DFT results

At the DFT (r2SCAN) level, Ba3 Si2 Zn4 [C2/m, #12] shows a net spin moment of 0.1 μB per atom.

According to DFT (r2SCAN), NiAs-type ScTe [P63/mmc] has an rms Fermi velocity of 3.72 10⁵ m/s, an unscreened plasma frequency along a of 2.66 eV, an ω_p,b of 2.66 eV and a plasma frequency for light polarized along c of 3.80 eV.

According to BEEF-vdW, BiInO2S [P4mm] has a lowest zone-centre optic mode frequency (negative when imaginary) of 66.04 1/cm.

At the DFT (r2SCAN) level, MgGe2O5 [P-1] shows a bulk modulus K of 157 GPa.

According to DFT (r2SCAN), Ba1 Mg2 O8 P2 [R3̄, #148] has a static dielectric constant of 9.

According to hybrid DFT (HSE06), Mg5 O6 Zn1 [P4/mmm, #123] has a calculated band-gap energy of 4.7 eV.

According to r2SCAN with spin–orbit coupling, conduction electrons in chalcopyrite BeGeAs₂ (remark: The undoped crystal's own electrons and holes change the coefficient by 10 μV/K or more up to 10¹⁸ per cm³ at 900 K, and the second set's often at heavier doping and lower temperature too. Those values hang on the gap, and on giving electrons and holes the same relaxation time. r2SCAN usually makes a gap too narrow. HSE06 gives these bands a gap of 1.19 eV) has a S (600 K, doping 1e+18 cm⁻³) of -525 μV K⁻¹, a S (600 K, doping 1e+19 cm⁻³) of -330 μV K⁻¹, a S (600 K, doping 1e+20 cm⁻³) of -161 μV K⁻¹ and a S (600 K, doping 1e+21 cm⁻³) of -88 μV K⁻¹.

According to r2SCAN with HSE06 band edges, interstitial H in tetragonal YNbO4 [I41/a] (in the growth that favours it most) has an E_f(q = +1, E_F = E_VBM) of -1.80 eV, an E_f(q = 0, E_F = E_VBM) of 2.51 eV and an E_f(q = -1, E_F = E_VBM) of 6.29 eV.

According to DFT (r2SCAN), Cu1 Ge1 La5 S4 [R3m, #160] has a density ρ of 5.86 g cm⁻³, a ΔE vs. competing phases of 4 meV atom⁻¹, an E_coh of 5.55 eV per atom and a N(E_F) of 0.48 per eV per atom.

At the r2SCAN with HSE06 band edges level, a Mg atom occupying a Ca lattice site in calcium acid pyrophosphate [C2/c, #15] shows a ZPL (e⁻ capture at q = +1) of 6.09 eV, a d_FC (electron capture, initial charge state +1) of 1.77 eV, a ⟨ħω⟩ (e⁻ capture, initial q = +1) of 97 meV, a lower-bound estimate of the Huang–Rhys parameter S for electron trapping in charge state +1 of 18.2, a classical barrier for nonradiative electron capture in the +1 charge state of 2.64 eV and a photoluminescence peak energy for radiative recombination of a conduction-band electron with the defect in charge state +1 of 4.32 eV.

According to DFT (PBEsol), the (010) C1 K1 N1 S1 surface [Pbcm, #57] (13.1 Å thick film) has a calculated band-gap energy of 4.1 eV.

According to DFT (r2SCAN), Al1 As3 Ca3 [Pnma, #62] (at 600 kelvin) has a frequency at 50% cumulative lattice thermal conductivity of 56 1/cm and a frequency at 90% cumulative lattice thermal conductivity of 134 1/cm.

According to r2SCAN+rVV10, Cs4HoY3Se8 [R-3m] has a formation energy of -2.0 eV per atom.

According to DFT (r2SCAN), Mn1 P1 Sc1 [P6̄2m, #189] has an avg. spin mag. moment per Mn (own + induced) of 2.89 μB.

According to hybrid DFT (HSE06), the Al 2p3/2 core level of delta-Pd2Al3 [P-3m1] has a binding energy relative to the Fermi level of 72.95 eV.

According to r2SCAN+U, Cr1 Mg1 O12 P4 [C2/c, #15] has an E_hull of 35 meV atom⁻¹ and a density ρ of 2.99 g cm⁻³.

At the r2SCAN+rVV10 with HSE06 band edges level, ZnO(112̄0) with a hexagonal GaN(112̄0) overlayer, coincidence cell 2 shows a valence band step from the substrate to the film of 0.700 eV and a conduction band step from the substrate to the film of 1.38 eV. Measurements on the interface of GaN with ZnO find a valence band offset of 0.8 eV (GaN's edge is the higher) and a conduction band offset of 0.8 eV (GaN's edge is the higher, film, ZnO grown by plasma-enhanced MBE, XPS/UPS).

According to r2SCAN with HSE06 band edges, a Li atom occupying a Be lattice site in As3 Be2 P1 Si2 [C2, #5] (growth conditions giving the lowest defect formation energy) has a defect formation energy at mid-gap of 0.80 eV.

At the DFT (r2SCAN) level, post-aragonite barium carbonate shows a √⟨u²⟩ per Cartesian component for Ba at 298 K of 0.102 Å, a √⟨u²⟩ per Cartesian component for C at 298 K of 0.097 Å and a √⟨u²⟩ per Cartesian component for O at 298 K of 0.122 Å.

According to DFT (r2SCAN), In1 Mg3 N1 [Pm3̄m, #221] has a density ρ of 4.04 g cm⁻³, a ΔE vs. competing phases of 99 meV atom⁻¹, an E_coh of 2.89 eV per atom and a N(E_F) of 0.26 per eV per atom.

According to DFT (PBEsol), rhombohedral lanthanum gallate [R3̄c, #167] has an average ε_∞ of 5.052, a long-wavelength refractive index n_∞ averaged over polarisation directions of 2.248 and a signed birefringence (n_ε − n_ω) of -0.061.

According to hybrid DFT (HSE06), Cl on O's site in C2H10As2N2O4 [C2/c] has a (+1/0) charge transition level above the VBM of 2.12 eV, a (+1/0) charge transition level below the CBM of 2.65 eV, a (0/−1) charge transition level above the VBM of 2.23 eV and a (0/−1) charge transition level below the CBM of 2.54 eV.

At the PBEsol+DMFT level, vanadium dioxide [Fm3̄m, #225] (in the CrO₂ lattice) shows a calculated band-gap energy of 0.4 eV. Measurements on unstrained VO2 (phase not stated) find a band gap of 0.67 eV (semiconducting state, below transition).

According to DFT (r2SCAN), Fe1 Pt6 Zr1 [P4/mmm, #123] has a 4d orbital population per Zr atom (occupied states) of 2.9, a band center ε_4d − E_F of occupied Zr states of -3.78 eV, a 3d orbital population per Fe atom (occupied states) of 6.3, a band center ε_3d − E_F of occupied Fe states of -4.36 eV, a 5d orbital population per Pt atom (occupied states) of 9.0 and a band center ε_5d − E_F of occupied Pt states of -3.62 eV.